{"formula": "AlBa2SiP", "sg": "P2_1/m", "xc": "r2SCAN+rVV10", "gap slope with pressure [meV/GPa]": 2.7, "theoretical gap slope with log volume [eV]": -0.09, "theoretical least direct gap slope with log volume [eV]": 1.89, "hydrostatic bulk modulus [GPa]": 32.2}
{"formula": "MgNaK3C3N6", "sg": "R-3m", "case": "temperature: 300", "xc": "Boltzmann equation in PET-MAD, on a structure that the potential relaxed and DFT didn't", "mean lattice thermal conductivity at 300 K by the Boltzmann equation in a learned potential [W/(m K)]": 1.66, "lattice thermal conductivity in its best direction at 300 K by the Boltzmann equation in a learned potential [W/(m K)]": 1.66, "lattice thermal conductivity in its worst direction at 300 K by the Boltzmann equation in a learned potential [W/(m K)]": 1.65, "ratio of the best direction's lattice thermal conductivity to the worst's at 300 K by the Boltzmann equation in a learned potential": 1.00, "mean lattice thermal conductivity with one isotope of each element at 300 K by the Boltzmann equation in a learned potential [W/(m K)]": 1.66, "mean width of the phonons, as a share of their frequency, at 300 K by the Boltzmann equation in a learned potential [%]": 6.46}
{"formula": "V2TiB2", "sg": "P4/mbm", "xc": "r²SCAN", "interband ε2 (0.5 eV)": 49, "interband ε2 (0.75 eV)": 31, "interband ε2 (1 eV)": 22, "interband ε2 (1.25 eV)": 20, "interband ε2 (1.5 eV)": 23, "interband ε2 (2 eV)": 25}
{"formula": "Ta3Ni5Sb5", "sg": "C2", "xc": "r²SCAN", "mean Bader basin volume (Ta) [Å³]": 15.2, "mean Bader basin volume (Ni) [Å³]": 15.6, "mean Bader basin volume (Sb) [Å³]": 26.0}